Simulation summary

compound, space group, functional, crystallographic density D_x [g/cm³], energy above the convex hull of competing phases [meV atom⁻¹], cohesive energy [eV per atom], DOS(E_F) [per eV per atom]
NbPSeTe3, "C2/c, No. 15", r²SCAN+rVV10, 6.21, 102, 3.77, 0.40